DFT results

When MnFe3Ni3 (R3m) is calculated with PBEsol+DMFT, the long-time d-shell moment in the paramagnet (maximum over sites) is 1.339 Bohr magnetons, the largest unscreened (instantaneous) d-shell local moment is 2.185 Bohr magnetons and the quasiparticle mass enhancement 1/Z is 2.249.

We ran SevenNet-l3i5 (machine-learned potential) on Sc2ZrGa (P4/mmm) and found that its lowest Γ-point phonon frequency excluding acoustic modes (imaginary reported as negative) is 84.38 1/cm.

When CoPdCuSn (P3m1) is calculated with PBEsol, the lowest Γ-point phonon frequency excluding acoustic modes (imaginary reported as negative) is 116.9 1/cm.

When ScPd2Cu (Fm-3m) is calculated with r2SCAN, the interband imaginary permittivity ε″ at 0.5 eV is 44, the interband imaginary permittivity ε″ at 0.75 eV is 23, the interband imaginary permittivity ε″ at 1 eV is 16, the interband imaginary permittivity ε″ at 1.25 eV is 11, the interband imaginary permittivity ε″ at 1.5 eV is 8.2 and the interband imaginary permittivity ε″ at 2 eV is 12.